{"formula": "SbP3O9", "sg": "Cc, #9", "xc": "r²SCAN", "theoretical Eg (nonpolar reference) [eV]": 4.50}